Task: estimate the derived from r2SCAN and from the RPA on formation and cohesion (on r2SCAN's orbitals) result for Be4SbO7 in F-43m.
Answer: excess of the RPA's formation energy over the functional's -0.032 eV per atom